Computed values

KCaP3O9 (P-6c2) was studied in r2SCAN, where its gap slope with pressure equals 69.3 meV/GPa, its computed gap slope with log volume equals -3.33 eV, its computed least direct gap slope with log volume equals -3.93 eV and its hydrostatic bulk modulus equals 48.1 GPa. Cl replacing O in melt-quenched amorphous La–Al–O (20 at.% La, 20 at.% Al and 60 at.% O) (averaged over sites) was studied in HSE06 (remark: this method missed its lab check; a learned potential made the glass; only 2 of 6 sites gave a value), where its vertical level above valence band (charge 0 to +1) equals 3.17 eV and its vertical level below conduction band (charge 0 to +1) equals 2.09 eV. Within r2SCAN, Ba2GaSn3 (Pmm2) is found to have a plasma frequency of 3.85 eV, a rms Fermi velocity of 5.85 ×10⁵ m/s, a resistivity times mean free path of 20.9 ×10⁻¹⁶ Ω m², a lowest plasma frequency of 2.44 eV, a highest plasma frequency of 4.92 eV and a resistivity times mean free path along best axis of 13.8 ×10⁻¹⁶ Ω m². Zr2FeSb (P21/m) was studied in r2SCAN, where its resistivity times mean free path along worst axis equals 45.9 ×10⁻¹⁶ Ω m². Within r2SCAN+U, Mn6Cr9O20 (Cm) is found to have a density of 4.90 g/cm³. Within HSE06, C16H28N2NiO10S4 (P-1) is found to have a computed band gap of 2.32 eV. Within r2SCAN+DMFT at 600 K with a fixed double counting, paramagnetic, B2 CoGa (Pm-3m) is found to have a paramagnet's gap by DMFT of 0.0 eV. Within r2SCAN+U, Ni3Fe2V(PO4)6 (R3) is found to have a mean Bader basin volume (Ni) of 8.4 Å³, a mean Bader basin volume (Fe) of 8.4 Å³, a mean Bader basin volume (V) of 6.3 Å³, a mean Bader basin volume (P) of 2.9 Å³ and a mean Bader basin volume (O) of 14.6 Å³. Within r2SCAN, LaVSi (P4/nmm) is found to have a bulk modulus of 54 GPa. Within r2SCAN+rVV10, melt-quenched amorphous In0.39Sn0.38Ga0.23O1.69 (remark: a learned potential made the glass) is found to have a harmonic heat capacity (500 K) of 0.452 J/(g K) and a harmonic heat capacity (600 K) of 0.467 J/(g K). Within r2SCAN, MgAl2TeO6 (C2/c) (at a temperature of 300 K) is found to have a lattice thermal conductivity (a) of 9.2 W/(m K), a lattice thermal conductivity (b) of 7.6 W/(m K) and a lattice thermal conductivity (c) of 11 W/(m K). FePd2Te6 (C2/m) was studied in r2SCAN+rVV10, where its resistivity times mean free path along worst axis equals 26.0 ×10⁻¹⁶ Ω m². Within rev-vdW-DF2, Al5NAs2Bi2 (R3m) (at the lattice parameters of Al5NAs2Sb2) is found to have a density of states within about 0.2 eV of the Fermi level of 0.194 states/eV per atom. Within r2SCAN+rVV10, Hg2MnTe3 (P3m1) is found to have a computed least direct gap of 0.29 eV and a computed band gap with spin-orbit coupling of 0.10 eV. Ti3Ni4Bi2Sb2 (I-42m) was studied in r2SCAN (remark: signs depend on the cell's orientation), where its Pockels coefficient (r41) equals 0.44 pm/V and its Pockels coefficient (r63) equals 0.41 pm/V. HfNb3Fe8 (P3m1) was studied in r2SCAN, where its shear modulus equals 92.8 GPa, its Young's modulus equals 235 GPa, its Poisson ratio equals 0.27, its density equals 8.98 g/cm³, its hydrostatic bulk modulus equals 167 GPa and its universal anisotropy index equals 0.13. Within HSE06, BaPbZr2O6 (Cm) is found to have a computed widest gap near the Fermi level of 4.941 eV and a computed gap between filled and empty levels of 4.941 eV. Within r2SCAN + SOC, NiGePoO (P4/nmm) is found to have an orbital moments (spins along c, Ni) of 0.006 μB and an orbital moments (spins along a, Ni) of 0.018 μB. Within r2SCAN, NiAlSi (F-43m) is found to have a volume of 13.7 Å³ per atom. Bi3ScS6 (P21/m) was studied in HSE06 + SOC, where its undoped conductivity over relaxation time (best conducting, 600 K) equals 0.00019 ×10¹⁸ per Ω m s, its undoped conductivity over relaxation time (best conducting, 900 K) equals 0.0098 ×10¹⁸ per Ω m s, its undoped conductivity over relaxation time (second, 600 K) equals 0.00011 ×10¹⁸ per Ω m s, its undoped conductivity over relaxation time (second, 900 K) equals 0.0067 ×10¹⁸ per Ω m s, its undoped conductivity over relaxation time (third, 600 K) equals 8.7e-05 ×10¹⁸ per Ω m s and its undoped conductivity over relaxation time (third, 900 K) equals 0.0041 ×10¹⁸ per Ω m s. Th2ScNi2 (P4/mbm) was studied in r2SCAN, where its quadrupole coupling size (Sc) equals 2.00 MHz, its highest NQR line (Sc) equals 0.429 MHz, its field gradient Vzz (Ni) equals 5.40 ×10²¹ V/m², its field gradient's asymmetry (Ni) equals 0.71, its quadrupole coupling size (Ni) equals 21.2 MHz and its highest NQR line (Ni) equals 11.4 MHz. ScGaSi (C2/m) was studied in r2SCAN, where its plasma frequency equals 3.33 eV, its rms Fermi velocity equals 4.99 ×10⁵ m/s, its resistivity times mean free path equals 24.4 ×10⁻¹⁶ Ω m², its lowest plasma frequency equals 3.05 eV, its highest plasma frequency equals 3.78 eV and its resistivity times mean free path along best axis equals 20.5 ×10⁻¹⁶ Ω m². Within r2SCAN, Na3Cr2USe6 (C2/m) is found to have a field gradient Vzz (Cr) of -0.36 ×10²¹ V/m², a field gradient's asymmetry (Cr) of 0.11, a quadrupole coupling size (Cr) of 1.30 MHz and a highest NQR line (Cr) of 0.652 MHz. rammelsbergite (NiAs2) was studied in r2SCAN, where its highest mode slope equals 4.5 cm-1/GPa, its highest mode Gruneisen parameter equals 1.90, its least Gruneisen parameter of modes from 50 cm-1 equals 0.5 and its bulk modulus equals 124 GPa.